{"compound": "tetragonal NiRa₂F₆", "space_group": "I4/mmm", "method": "r2SCAN+U", "distance to the next valence band of its spin [eV]": 0.00}
{"compound": "rhombohedral Ru₂CaBaO₈", "space_group": "R3̄", "method": "DFT-r2SCAN", "distance to the next valence band of its spin [eV]": 0.00}
{"compound": "monoclinic V₂Co₂MgO₈", "space_group": "C2/m", "method": "r2SCAN+U", "distance to the next valence band of its spin [eV]": 0.06}
{"compound": "tetragonal AmCs₄O₅", "space_group": "I4", "method": "DFT-r2SCAN", "distance to the next valence band of its spin [eV]": 0.00}
{"compound": "monoclinic NiMgCsCl₆", "space_group": "C2", "method": "r2SCAN+U+rVV10", "distance to the next valence band of its spin [eV]": 0.15}
{"compound": "rhombohedral PaCe₃K₃Se₈", "space_group": "R3̄m", "method": "r2SCAN+rVV10", "distance to the next valence band of its spin [eV]": 0.22, "distance to the valence top of the other spin [eV]": 1.87}
{"compound": "monoclinic Ga₂AgBr₈", "space_group": "C2/m", "method": "r2SCAN+rVV10", "distance to the next valence band of its spin [eV]": 0.15}
{"compound": "rhombohedral NiGeO₃", "space_group": "R3̄", "method": "r2SCAN+U", "distance to the next valence band of its spin [eV]": 0.00}
{"compound": "Rb3Np3SnS8", "space_group": "R-3m", "method": "r2SCAN+rVV10", "distance to the next valence band of its spin [eV]": 0.00}
{"compound": "tetragonal VSnBa₂O₆", "space_group": "I4/mmm", "method": "r2SCAN+U", "distance to the next valence band of its spin [eV]": 0.89}
{"compound": "triclinic MnPbLi₃O₆", "space_group": "P1", "method": "DFT-r2SCAN", "distance to the next valence band of its spin [eV]": 0.09}